Computed values

Q: What does SevenNet-0+D3(BJ) (machine-learned potential) give for rhombohedral B5P3Sb2 (#160)?
A: The cell volume V (hexagonal axes) is 419.4 Å³ and the number of atoms in the cell is 30.